DFT results

At the r2SCAN meta-GGA level, Co1 Ni1 Ta4 (space group I422, No. 97) shows a magnetic moment of 0.00 μB/formula unit.